Task: estimate the r²SCAN+rVV10 result for ThFr₂I₄Br₂ [I4/mmm].
Answer: density 5.50 g/cm³ and energy above competing phases 4 meV/atom

Task: estimate the rev-vdW-DF2 result for InAgCs₂Cl₆ double perovskite [Fm3̄m].
Answer: density 4.05 g/cm³

Q: What does r²SCAN give for InPo [Fm3̄m]?
A: The density is 8.19 g/cm³, the energy above competing phases is 91 meV/atom, the cohesive energy is 2.53 eV/atom and the states at Fermi level is 0.44 per eV per atom.

Q: What does PBE give for TaLuO₄ [P2₁]?
A: The density is 9.77 g/cm³ and the cohesive energy is 7.28 eV/atom.
Measurements on TaLuO4 (phase not stated) find a density of 9.75 g/cm³.

Q: What does r²SCAN give for orthorhombic Co₂Si?
A: The density is 7.74 g/cm³, the energy above competing phases is 4 meV/atom, the cohesive energy is 5.02 eV/atom and the states at Fermi level is 0.47 per eV per atom.
In experiments on Co2Si (Pnma), the density is 7.28 g/cm³ (273 K).

Task: estimate the vdW-DF-cx result for PbBr₂ [R3̄m].
Answer: density 5.74 g/cm³ and energy above competing phases 31 meV/atom
Measurements on PbBr2 (Pnma) find a density of 6.66 g/cm³ (given as specific gravity).

Task: estimate the r²SCANh result for Ni₃MgLi₄O₈ [R3̄m].
Answer: density 4.48 g/cm³

Task: estimate the r²SCAN+rVV10 result for TiZr₂Cl₆ [Cm].
Answer: density 3.94 g/cm³, energy above competing phases 9 meV/atom and cohesive energy 4.72 eV/atom

Task: estimate the r²SCAN result for CeNH [R3̄m].
Answer: density 6.21 g/cm³, energy above competing phases 11 meV/atom and cohesive energy 4.89 eV/atom

Task: estimate the PBE result for Fe₂TiScSi₂ [Pmn2₁].
Answer: density 5.19 g/cm³, energy above competing phases 49 meV/atom, cohesive energy 5.42 eV/atom and states at Fermi level 0.61 per eV per atom

Task: estimate the r²SCAN result for TaInSe₂ [P6̄m2].
Answer: density 7.89 g/cm³, energy above competing phases -13 meV/atom, cohesive energy 4.60 eV/atom and states at Fermi level 0.39 per eV per atom

Q: What does r²SCAN give for Zn₁₄Pt₃La₂ [R3̄m]?
A: The density is 9.39 g/cm³, the cohesive energy is 2.88 eV/atom and the states at Fermi level is 0.38 per eV per atom.

Q: What does r²SCAN give for CaIn2P2 [P63/mmc]?
A: The density is 4.44 g/cm³, the energy above competing phases is -69 meV/atom and the cohesive energy is 3.51 eV/atom.

Q: What does r²SCAN+U give for VBeFr₂F₆ [Pmc2₁]?
A: The density is 5.19 g/cm³ and the energy above competing phases is 41 meV/atom.

Task: estimate the PBE result for Co₂CuO₄ spinel.
Answer: density 6.080 g/cm³, mean distance to the nearest neighbour 1.925 Å, lattice constant a 8.124 Å and mean distance from the O site to its 4 nearest neighbours 1.930 Å
Experimentally, Co2CuO4 (Fd-3m) has a = 8.04 Å (spinel).

Q: What does r²SCAN+rVV10 give for Bi₉In₁₄K₄ [R3m]?
A: The density is 6.28 g/cm³, the energy above competing phases is 25 meV/atom, the cohesive energy is 2.52 eV/atom and the states at Fermi level is 0.45 per eV per atom.

Task: estimate the r²SCAN+rVV10 result for Bi₂Pt₂Ba₃I [R3̄m].
Answer: density 8.16 g/cm³, energy above competing phases -18 meV/atom, cohesive energy 4.37 eV/atom and states at Fermi level 0.19 per eV per atom

Task: estimate the r²SCAN+rVV10 result for AcH₃ [P6₃/m].
Answer: density 5.37 g/cm³, energy above competing phases 144 meV/atom and cohesive energy 3.27 eV/atom

Q: What does r²SCAN give for CuAu-ordered CuInS2 [P-4m2]?
A: The density is 4.73 g/cm³ and the energy above competing phases is -48 meV/atom.
Experimentally, CuInS2 (chalcopyrite, I-42d) has a density of 4.75 g/cm³.

Task: estimate the r²SCAN+D4 result for AlSbO₃ [R3̄].
Answer: density 4.68 g/cm³

Task: estimate the r²SCAN+rVV10 result for ReTiHf₂ [Fm3̄m].
Answer: density 13.43 g/cm³, cohesive energy 6.75 eV/atom and states at Fermi level 0.94 per eV per atom

Q: What does r²SCAN+rVV10 give for CdBr2 [P63mc]?
A: The density is 5.24 g/cm³, the energy above competing phases is -110 meV/atom and the cohesive energy is 2.48 eV/atom.
As measured, CdBr2 (R-3m) has a density of 5.2 g/cm³ (298 K) and a cohesive energy of 155 kcal/mol.

Task: estimate the r²SCAN result for Sn₂Li₅Na [I4̄2d].
Answer: density 3.10 g/cm³, energy above competing phases 70 meV/atom, cohesive energy 2.26 eV/atom and states at Fermi level 0.36 per eV per atom

Q: What does r²SCAN give for SnNbNi₂ [Fm3̄m]?
A: The density is 9.40 g/cm³, the cohesive energy is 4.95 eV/atom and the states at Fermi level is 0.51 per eV per atom.
Experimentally, SnNbNi2 (Fm-3m) has a density of 9.34 g/cm³ (AlCu2Mn type, powder, X-ray density).

Q: What does r²SCAN+rVV10 give for Th3P4-type La₃Te₄?
A: The density is 6.84 g/cm³, the energy above competing phases is 1 meV/atom, the cohesive energy is 5.11 eV/atom and the states at Fermi level is 0.89 per eV per atom.

Task: estimate the r²SCAN result for TlPtK [Pnma].
Answer: density 8.06 g/cm³, energy above competing phases 3 meV/atom and states at Fermi level 0.23 per eV per atom

Task: estimate the r²SCAN result for ReSr₂CsO₆ [C2/m].
Answer: density 6.27 g/cm³ and cohesive energy 5.36 eV/atom

Task: estimate the r²SCAN result for GeTa₂O₆ [Pmn2₁].
Answer: density 7.76 g/cm³, energy above competing phases 144 meV/atom and cohesive energy 6.66 eV/atom

Task: estimate the r²SCAN+U result for NbGaO₄ [Cm].
Answer: density 4.95 g/cm³ and energy above competing phases 126 meV/atom

Q: What does r²SCAN give for Ag3SbS4 [I-42m]?
A: The density is 4.91 g/cm³, the energy above competing phases is 14 meV/atom and the cohesive energy is 3.05 eV/atom.

Q: What does r²SCAN give for Co₂Mn₂GeSi [Pmc2₁]?
A: The density is 7.28 g/cm³, the energy above competing phases is 37 meV/atom, the cohesive energy is 4.42 eV/atom and the states at Fermi level is 0.15 per eV per atom.

Q: What does r²SCAN give for K₂H₂TeO₅ [P1̄]?
A: The density is 3.16 g/cm³, the energy above competing phases is 1 meV/atom and the cohesive energy is 3.70 eV/atom.